| Formula | Symmetry | Case | Method | Remark | Result |
|---|---|---|---|---|---|
| triclinic Ba$_{2}$O$_{10}$P$_{2}$U | No. 2 | - | r²SCAN | without LO-TO splitting | ω$_{max}$(Γ) 1136 cm⁻¹ |
| orthorhombic As$_{2}$Ba$_{2}$Mg(010) surface | No. 36 | top layer Ba, then As, from the bulk band edges | r²SCAN+rVV10 | - | surface ionization potential (IP) 2.99 eV |
| Ag2HfWO6 | R-3 | on the lattice of Na2HfWO6 | GGA-PBEsol | - | lowest optical-branch frequency at the BZ center (negative for an imaginary mode) 67.58 cm⁻¹; one-third of the trace of the high-frequency dielectric tensor 7.324; orientationally averaged refractive index in the long-wavelength limit 2.706; birefringence (n$_{e}$ − n$_{o}$) -0.038 |
| zinc-blende indium phosphide | No. 216 | Cd$_\text{In}$-Mg$_\text{In}$ complex | HSE | the host may rearrange around Cd_In–Mg_In(0) | pairing energy (positive means attraction) for (Cd$_\text{In}$–Mg$_\text{In}$)$^{0}$ formed from Cd$_\text{In}^{-1}$ + Mg$_\text{In}^{-1}$ + 2 h⁺ 0.08 eV |
| monoclinic GdLu$_{3}$S$_{6}$ | No. 11 | at 600 K | r²SCAN | - | median free path of the heat carriers 15 nm; median group velocity of heat-carrying phonons 2.1 km s⁻¹; median phonon lifetime (heat-carrying modes) 7.3 ps |
| YTiVIr2 | I-4m2 | - | GGA-PBEsol | - | ΔE$_{f}$ -0.66 eV atom⁻¹ |
| monoclinic La$_{6}$SSb$_{3}$Se$_{2}$ | No. 12 | +1.5% uniaxial strain along [010] | r²SCAN | - | lowest optical-branch frequency at the BZ center (negative for an imaginary mode) 59.12 cm⁻¹ |
| TaNbW2 | P4/mmm | - | r²SCAN | - | intensity reflection coefficient at 450 nm 51 %; intensity reflection coefficient at 550 nm 50 %; intensity reflection coefficient at 633 nm 56 %; intensity reflection coefficient at 650 nm 59 % |